Computed values

According to HSE06@PBE, CaMg2Sb2 (P-3m1, trigonal) (at 1 GPa) has a calculated direct band gap of 2.005 eV. At the r2SCAN+D4 level, IrAsTe (Pmn21, orthorhombic) shows a density ρ of 10.69 g/cc and an energy relative to competing phases of 30 meV per atom. In the lab, IrAsTe (pyrite type, Pa-3) shows a density of 11.19 g/cm³ (298 K, X-ray density). At the r2SCAN+rVV10 level, AlSe (R3m) shows a sliding barrier ΔE_slide of 1.05 meV/Å² and a barrier height for layer gliding (at the higher-barrier gap where there are two) of 1.05 meV/Å². According to r2SCAN+rVV10, YOTeBr (P4/nmm, tetragonal) has a solar absorptance of a flat surface of 66 %, a plasmonic figure of merit −ε′/ε″ at 1550 nm of 5.34, a reflectivity at 1550 nm of 67 % and an absolute reflectance anisotropy between polarizations at 1550 nm of 81 points. According to SevenNet-l3i5 (machine-learned potential), NbMo3 (P2/m, monoclinic) has a lowest optical phonon frequency at Γ (imaginary shown as negative) of 120.0 cm^-1. According to r2SCAN+D4, NOBrF6 (P1, triclinic) has a mean atomic volume of 14.6 Å³ per atom. According to r2SCAN meta-GGA, MgIn2SiP4 (Pmn21, orthorhombic) (gap: HSE06, wavelength: 589, thickness: 500) has a calculated Kane parameter Ep for the transition across the lowest direct bandgap of 2.11 eV. According to r2SCAN+rVV10, K2TiO2F2 (Fmm2) has a static dielectric constant of 15.0. At the r2SCAN meta-GGA level, Li4SmTl5 (P4/m, tetragonal) shows a formation energy per atom of -0.29 eV per atom. According to r2SCAN meta-GGA, Sb2Se2S (R-3m, rhombohedral) has a high-frequency dielectric constant of 17.54, a frequency of the lowest-lying optic mode at the zone centre of 45 cm^-1, a highest Γ-point phonon frequency including LO–TO splitting of 244 cm^-1 and an average frequency of the IR-active modes of 70 cm^-1. According to DFT (PBE), D03 LaMg3 has a density of states N(E) averaged over approximately EF ± 0.2 eV of 0.529 states/eV per atom. At the PET-OMAD-S (machine-learned potential) level, calcium carbide (I4/mmm, tetragonal) (+2.4% biaxial strain in the (100) plane, other dimensions held) shows a lowest optical phonon frequency at Γ (imaginary shown as negative) of 210.1 cm^-1. According to HSE06@PBE, the (11-20) surface of HgZn2Te3 (P3m1) (4.4 Å film) has a surface ionization potential of 5.70 eV. At the DFT (PBEsol) level, TiRu2Cu (P4/mmm, tetragonal) shows a density of states N(E) averaged over approximately EF ± 0.2 eV of 1.095 states/eV per atom, a Fermi-surface average of vF of 2.846 10⁵ m/s, a G_VRH of 82.68 GPa, an E_Hill of 222.4 GPa, an elastic stiffness coefficient c11 of 378.6 GPa and an elastic stiffness coefficient c12 of 112.1 GPa. At the r2SCAN meta-GGA level, Nb2CoRhB2 (Pmc21, orthorhombic) shows a net magnetization of 0.00 Bohr magnetons per atom. At the r2SCAN meta-GGA level, CaLa2Si2Te2 (R-3m, rhombohedral) shows a minimum eigenvalue of the electron-phonon resistivity tensor ρe-ph at room temperature of 37.46 μΩ·cm, a maximum-to-minimum directional resistivity ratio of 36.82, a phonon contribution to the resistivity at 77 K (Ziman formula, r2SCAN meta-GGA) of 6.86 μΩ·cm, a temperature coefficient of resistivity (TCR) due to electron-phonon scattering at room temperature, calculated with r2SCAN of 0.38 % per K, a Drude relaxation time at room temperature (r2SCAN) of 7.4 fs and a r2SCAN plasma frequency of 3.45 eV. At the r2SCAN meta-GGA level, SrAgTeF (P4/nmm) shows an ion-clamped dielectric constant (r²SCAN) of 5.67. At the r2SCAN meta-GGA level, GaSiSe3 (R-3, rhombohedral) shows an effective mass of electrons of 0.41 m_0. At the r2SCAN meta-GGA level, half-Heusler ScPtSb (F-43m) shows a density ρ of 9.38 g/cc, an energy relative to competing phases of -265 meV per atom and a cohesive energy of 5.39 eV per atom. According to PET-OMat-S+D3(BJ) (machine-learned potential), VFeSb (F-43m, cubic) has a formation energy per atom of -0.24 eV per atom. According to DFT (PBE), osmium diboride (P63/mmc, hexagonal) has a lowest optical phonon frequency at Γ (imaginary shown as negative) of 128.3 cm^-1. According to revPBE, HfRuPdSi2 (I-4m2) (on the lattice of HfRuNiSi2) has a calculated E_gap of 0.00 eV. At the DFT (PBEsol) level, PdCuSnSb (P3m1) (on the lattice of PdAuSnSb) shows an in-plane ρ0 × λ (⊥ c) of 9.624 10⁻¹⁶ Ω m² and a product of resistivity and electron mean free path along the c direction of 14.69 10⁻¹⁶ Ω m². According to r2SCAN+rVV10, CsICl (I4/mmm, tetragonal) has a mean atomic volume of 43.8 Å³ per atom.